[PET-OMAD-S (machine-learned potential)] Pt4SO3 (space group I-42m): unit-cell volume (Z = 2) = 222.0 Å³
[GAM] Cr₂MoRh₆Pt₃ (space group C2/m, No. 12): unit-cell volume = 350.8 Å³, number of formula units Z = 2
[rev-vdW-DF2] GeP₂O₆F₂ (space group P3̄, No. 147): unit-cell volume = 133.9 Å³, number of atoms in the cell = 11
[r²SCAN] BaMgCu₂P₂ (space group P3̄m1, No. 164): unit-cell volume (6 atoms) = 112.1 Å³
[SevenNet-l3i5 (machine-learned potential)] OsSbP (space group Pmn2₁, No. 31): unit-cell volume (6 atoms) = 109.3 Å³
[r²SCAN] V₃O₇ (trivanadium heptoxide) (space group I4/mmm, No. 139): unit-cell volume = 694.8 Å³, number of formula units Z = 6, volume per atom = 11.58 Å³
[SevenNet-0 (machine-learned potential)] HfNF (space group Pmn2₁, No. 31): unit-cell volume = 83.17 Å³, number of atoms in the cell = 6
[LDA] WS2 (space group P42/mnm): unit-cell volume = 106.6 Å³, number of formula units Z = 2